formula; space group; theory; remark; result
La3CSb; P4/mbm; r²SCAN; -; total spin moment 0.00 μB per formula unit
ZrCrMnOs; I-4m2; LDA; "doubtful; another spin order may be lower"; magnetic moment per formula unit 0.82 μB
Sr4ThO2(O2)4; I4/m; r²SCAN; -; net magnetic moment 0.00 μB/formula unit
Cu15Mg8GeO32; C2/m; r2SCAN+U; the magnetic order is undecided; total magnetic moment per formula unit 0.99 μB
C4H14F2CoN2O6; P2_1/c; r²SCAN; another spin order may be lower; total magnetic moment 3.00 μB per formula unit
Th2Se3; Pnma; r2SCAN+rVV10; -; net magnetic moment 0.28 μB per formula unit
Ca5Zr2Sb4; P-4m2; r²SCAN; -; total spin moment per formula unit 0.00 μB
Mg2Rh; I4/mmm; r²SCAN; -; total magnetic moment 0.00 μB per formula unit
Ba12V4O19; C2/m; r²SCAN; -; net magnetic moment 4.00 μB/formula unit
Nb3V2Ru; Cmmm; r²SCAN; -; total spin moment 0.00 μB/formula unit
CuAuO2; P6_3/mmc; HSE06; -; net moment 1.87 μB/formula unit
Fe4AlGe; P3m1; r2SCAN+rVV10; -; net magnetic moment 9.27 μB per formula unit
KAg2VS4; I-42m; r2SCAN+rVV10; -; total spin moment 0.00 μB per formula unit
Eu2Au2Cd; P4/mbm; PBE+U; another spin order may be lower; net magnetic moment per formula unit 14.38 μB
CeMoO4Cl; C2/m; r²SCAN; the magnetic order is undecided; total spin moment per formula unit 0.00 μB
NaFeO6I; P312; HSE06; -; total magnetic moment 2.00 μB per formula unit
AgCrMn3O8; C2/m; r²SCAN; -; magnetic moment 0.00 μB/formula unit
Na2MgSnSe4; P2/c; r2SCAN+rVV10; -; net moment 0.00 μB per formula unit
LaVN2; P4/mmm; PBEsol; not the ground state; total spin moment per formula unit 1.66 μB
CaNiRuGe2; I-4m2; r²SCAN; -; total magnetic moment 0.00 μB/formula unit
NaV2Br6; C2/m; r2SCAN+U+rVV10; -; magnetic moment per formula unit 5.00 μB
B19 TiPt; -; r²SCAN; the magnetic order is undecided; net moment per formula unit 0.00 μB
Cs2PuO2Br4; C2/m; PBEsol; -; total spin moment 2.00 μB/formula unit
Ca4N2S; Pnma; r2SCAN+rVV10; -; total spin moment 0.00 μB per formula unit